{"formula": "NiWSiN glass (atomic ratio Ni:W:Si:N = 60:9:9:22)", "xc": "DFT (r2SCAN)", "remark": "a learned potential made the glass", "isochoric specific heat capacity from harmonic phonons at 100 K [J g⁻¹ K⁻¹]": 0.199, "isochoric specific heat capacity from harmonic phonons at 150 K [J g⁻¹ K⁻¹]": 0.271, "isochoric specific heat capacity from harmonic phonons at 200 K [J g⁻¹ K⁻¹]": 0.316, "isochoric specific heat capacity from harmonic phonons at 250 K [J g⁻¹ K⁻¹]": 0.347, "isochoric specific heat capacity from harmonic phonons at 300 K [J g⁻¹ K⁻¹]": 0.367, "isochoric specific heat capacity from harmonic phonons at 400 K [J g⁻¹ K⁻¹]": 0.392}